First-principles data

compound & symmetry & functional & result \\
\hline
rhombohedral Na3Ce3TiS8 & R-3m, no. 166 & r²SCAN & plasma frequency ω_p 0.34 eV; Fermi velocity v_F (rms) 0.58 ×10⁵ m/s; bulk resistivity × electron mean free path 358 ×10⁻¹⁶ Ω m²; lowest plasma frequency ω_p 0.09 eV; maximum Drude plasma frequency 0.42 eV; product of resistivity and electron mean free path along the most favourable axis 251 ×10⁻¹⁶ Ω m² \\
tetragonal GaHfMoO6 & P4_2nm, no. 102 & r²SCAN+U & C11 302 GPa; C12 196 GPa; C13 166 GPa; C33 418 GPa; C44 109 GPa; C66 198 GPa \\